DFT results

tetragonal CsSrTeF in P4/nmm | SCAN0 | unit cell volume (8 atoms) 251.3 Å³ | volume per atom 31.42 Å³
monoclinic MoSeTe in Cm | DFT-LDA | cell volume (24 atoms) 535.4 Å³ | volume per atom 22.31 Å³
chalcopyrite CdGeP2 in I-42d | PET-OMAD-S (machine-learned potential) | cell volume 354.0 Å³ | number of formula units Z 4 | volume per atom 22.12 Å³
tetragonal HgSb2 in I4_122 | r2SCAN+rVV10 | unit cell volume (12 atoms) 378.6 Å³ | volume per atom 31.55 Å³
monoclinic Ag3V4O12 in P2/c | r2SCAN meta-GGA | conventional cell volume 550.2 Å³ | number of atoms in the cell 38
monoclinic Na2SnZrSe2S2 in P2/m | DFT (PBEsol) | unit cell volume (Z = 1) 183.2 Å³ | volume per atom 22.89 Å³
rhombohedral BaAg2Ga in R-3m | DFT (PBEsol) | unit cell volume (hexagonal axes, Z = 3) 308.6 Å³ | volume per atom 25.72 Å³
TlVOBr3Cl in P1 | r2SCAN+rVV10 | conventional cell volume 172.4 Å³ | number of formula units Z 1 | volume per atom 24.62 Å³
monoclinic PbSi2 in C2/m | PET-OMat-S (machine-learned potential) | cell volume 316.5 Å³ | number of formula units Z 4 | volume per atom 26.38 Å³
InTe in Immm | DFT-LDA | unit-cell volume 226.5 Å³ | number of atoms in the cell 8
CaMg2MnSe4 in Fmmm | r2SCAN meta-GGA | cell volume (Z = 4) 700.4 Å³ | volume per atom 21.89 Å³
rhombohedral Sr2Ag2Te in R-3m | r2SCAN+rVV10 | volume of the unit cell (hexagonal axes, Z = 3) 460.2 Å³ | volume per atom 30.68 Å³
cubic Ta4AlTe4Se4 in F-43m | DFT (PBEsol) | unit cell volume 1279 Å³ | number of atoms in the cell 52
trigonal W3MoSe6Te2 in P3m1 | PBE+D3(BJ) | unit cell volume 250.6 Å³ | number of atoms in the cell 12
face-centered cubic Zr | HSE06 hybrid DFT | conventional cell volume 93.47 Å³ | number of atoms in the cell 4
Pt in Fm-3m | r2SCAN meta-GGA | unit cell volume (4 atoms) 61.34 Å³
B2 CoSi | SevenNet-l3i5 (machine-learned potential) | conventional cell volume 21.56 Å³ | number of formula units Z 1
As4Te4SeS in P2/m | MACE-MPA-0+D3(BJ) (machine-learned potential) | unit cell volume 264.8 Å³ | number of atoms in the cell 10
tetragonal Zr5TiAl2 in I4/mmm | r2SCAN meta-GGA | cell volume V 324.2 Å³ | number of atoms in the cell 16
cubic BaSnO3 in Pm-3m | DFT (PBE) | volume of the unit cell 73.36 Å³ | number of formula units Z 1
trigonal Al6C3SeS2 in P31m | SevenNet-l3i5 (machine-learned potential) | volume of the unit cell (Z = 1) 196.4 Å³
monoclinic TlV2Te4 in C2/m | r2SCAN+rVV10 | volume of the conventional unit cell (14 atoms) 407.1 Å³ | volume per atom 29.08 Å³
cubic Li2AuGe in F-43m | r2SCAN+rVV10 | cell volume V 232.6 Å³ | number of atoms in the cell 16
tetragonal GdAgSn2 in P4/mmm | r2SCAN meta-GGA | unit cell volume (Z = 1) 94.96 Å³ | volume per atom 23.74 Å³